Computed values

MnNi9V2 (#123)
functional: r²SCAN
volume: 11.0 Å³ per atom

Bi2FeInO6 (R3)
functional: HSE06
theoretical least direct gap: 3.51 eV
theoretical band gap with spin-orbit coupling: 3.39 eV